DFT results

With optPBE-vdW, we obtain for tetragonal MgNi2P2 (space group I4/mmm, no. 139) a volume per atom of 14 Å³/atom.
With r²SCAN, we obtain for ScAgAu (space group I4mm) a volume per atom of 18 Å³/atom.
Calculations on Ba3Zr2PbO9 (space group P-3m1) with PBEsol yield a volume per atom of 15 Å³/atom.
With r2SCAN+rVV10, we obtain for Ba2CaYTe4 (space group P2/m) a volume per atom of 36 Å³/atom.